Calculated properties

Hf₄Nb₄ZnIn (Cmmm) by PBEsol -> volume per atom 19.1 Å3/atom
Pa₂N₃F (C2/m) by r2SCAN -> energy above the convex hull 0.0 meV per atom, cohesive energy of the solid 7.16 eV per atom, crystal density 10.63 g cm⁻³, heat of formation with spin-orbit effects included -2.513 eV per atom